{"formula": "Mg-Fe-Rh-Pt compound MgFeRhPt", "sg": "No. 216", "case": "(110) surface, 4.3 Å film", "xc": "PBEsol", "calculated band gap [eV]": 0.00}
{"formula": "In2Pd6B", "sg": "Fm-3m", "xc": "r2SCAN", "volume per atom [Å³/atom]": 15.2}
{"formula": "Sr5Si2As6", "sg": "No. 55", "xc": "r2SCAN+rVV10", "calculated band gap [eV]": 0.27}
{"formula": "CsYTeSe", "sg": "No. 160", "xc": "r2SCAN", "lowest q = 0 optical phonon frequency ν_opt (minus sign if imaginary) [cm⁻¹]": 54.40, "orientationally averaged electronic relative permittivity εr,∞": 5.457, "long-wavelength index of refraction (isotropic average)": 2.336, "birefringence Δn (ne − no)": -0.224}
{"formula": "terbium iridium germanide (Tb3Ir2Ge3)", "sg": "No. 63", "xc": "r2SCAN", "electron occupation of the 5d subshell per terbium atom": 2.1, "mean energy of the filled terbium 5d states measured from the Fermi level [eV]": -2.60, "electron occupation of the 5d subshell per iridium atom": 8.1, "mean energy of the filled iridium 5d states measured from the Fermi level [eV]": -2.79, "electron occupation of the 4s subshell per germanium atom": 1.4, "mean energy of the filled germanium 4s states measured from the Fermi level [eV]": -9.03}
{"formula": "magnesium nickel oxide (Mg2Ni3O8)", "sg": "No. 12", "xc": "r2SCAN+U", "calculated min. direct gap [eV]": 1.49}
{"formula": "β-W(111) slab", "case": "terminated by half a layer of W over 3 W", "xc": "r2SCAN", "work function Φ [eV]": 4.33, "experimental value": "W (phase not stated): work function = 4.38 eV (single crystal, (111) face, Richardson value, A = 52 A/cm2/K2, thermionic emission)"}
{"formula": "DyInI3Br", "sg": "No. 7", "xc": "HSE06", "remark": "4f levels left out", "calculated band gap [eV]": 3.10}
{"formula": "cesium potassium vanadium fluoride (Cs2KVF6)", "sg": "No. 166", "case": "(01-12) surface, terminated by half a layer of Cs over F, from the bulk band edges", "xc": "HSE06", "surface electron affinity (EA) [eV]": 0.58}
{"formula": "TmMoO4F", "sg": "No. 12", "case": "F(O), site 4i at 0.26 0 0.45", "xc": "r2SCAN with HSE06 band edges", "remark": "further charges may be stable", "E_ZPL (hole capture, initial charge 0) [eV]": 3.85, "structural relaxation energy after a defect of charge 0 captures a hole [eV]": 1.27, "⟨ħω⟩ (h⁺ capture, initial q = 0) [meV]": 76, "lower limit on the Huang–Rhys factor for hole capture by a center of charge 0": 16.7, "classical activation barrier to radiationless hole capture at a centre of charge 0 [eV]": 1.31, "emission maximum assuming radiative hole capture by a center of charge 0 [eV]": 2.58}
{"formula": "Y-Pb compound Y2Pb", "sg": "No. 129", "case": "on the lattice of Y2Sb", "xc": "SCAN", "DOS within ~0.2 eV of EF [states/eV per atom]": 0.533}
{"formula": "BeGaBO4(110) slab", "sg": "No. 24", "xc": "r2SCAN", "surface energy per unit area [J m⁻²]": 0.67}
{"formula": "B2 ZrRu", "sg": "No. 221", "xc": "r2SCAN", "N(EF) [per eV per atom]": 0.23}
{"formula": "ordered CdSe0.25S0.75", "sg": "No. 31", "case": "at 300 K", "xc": "r2SCAN+rVV10", "κph [W/mK]": 6.1, "κL (isotopically pure) [W/mK]": 6.2, "lattice thermal conductivity at a crystallite size of 100 nm [W/mK]": 2.8, "lattice component of thermal diffusivity [mm²/s]": 4.1, "volumetric specific heat at constant volume [MJ/(m³ K)]": 1.50, "specific-heat-weighted anharmonic phonon linewidth in percent of frequency": 1.6}
{"formula": "AgGeO(AsO4)", "sg": "C2/c", "xc": "r2SCAN", "silver electric field gradient (Vzz) [×10²¹ V/m²]": 8.36, "asymmetry parameter of the electric field gradient at Ag": 0.31, "germanium electric field gradient (Vzz) [×10²¹ V/m²]": -14.7, "asymmetry parameter of the electric field gradient at Ge": 0.54, "absolute value of eQV_zz/h at the germanium nucleus [MHz]": 69.9, "frequency of the uppermost Ge NQR line [MHz]": 11.4}
{"formula": "Ca3Pt2Bi3", "sg": "Cmcm", "xc": "r2SCAN+rVV10", "(ρλ)_max (worst transport axis) [×10⁻¹⁶ Ω m²]": 54.7}
{"formula": "La2PdCu2", "sg": "C2/m", "xc": "r2SCAN", "absorption cross section per particle volume (C_abs/V) for a small sphere immersed in water, 400 to 700 nm [μm²/μm³]": 22, "absorption cross section per particle volume (C_abs/V) for a small sphere immersed in water, 700 to 1350 nm [μm²/μm³]": 5.2}
{"formula": "VNi5Zn2", "sg": "I4/mmm", "xc": "r2SCAN", "magnetization M [μB per atom]": 0.00}
{"formula": "AgBiTeO6", "sg": "No. 163", "xc": "r2SCAN", "electron occupation of the 4d subshell per silver atom": 9.8, "mean energy of the filled silver 4d states measured from the Fermi level [eV]": -1.26, "electron occupation of the 6s subshell per bismuth atom": 1.1, "mean energy of the filled bismuth 6s states measured from the Fermi level [eV]": -10.18, "electron occupation of the 6p subshell per bismuth atom": 1.1, "mean energy of the filled bismuth 6p states measured from the Fermi level [eV]": -5.30}
{"formula": "calcium rhodium iridium arsenide (Ca2RhIr3As4)", "sg": "No. 115", "xc": "r2SCAN", "shortest Ir–As bond length [angstrom]": 2.42, "shortest Rh–As bond length [angstrom]": 2.52, "shortest Ca–As bond length [angstrom]": 3.22}
{"formula": "hafnium oxide (HfO2)", "sg": "No. 29", "case": "Al(Hf)-La(Hf) pair", "xc": "r2SCAN", "metastable (−/2−) charge transition level above the VBM [eV]": 0.66}
{"formula": "magnesium aluminum chloride (MgAl2Cl8)", "sg": "No. 15", "xc": "r2SCAN+rVV10", "energy separation ΔE to the next valence band [eV]": 0.00}
{"formula": "cubic YPd3 (110)/rhombohedral BaTiO3 (11-20) junction", "xc": "r2SCAN+rVV10", "remark": "this method failed a lab check: work of separation", "interface separation energy [J m⁻²]": 1.88}
{"formula": "lithium scandium tantalum oxide (LiSc2TaO6)", "sg": "No. 146", "case": "+2.25% biaxial strain in the (0001) plane, other dimensions held", "xc": "optPBE-vdW", "strain energy per atom [meV atom⁻¹]": 11.27, "average in-plane stress (tensile positive) [GPa]": 6.904}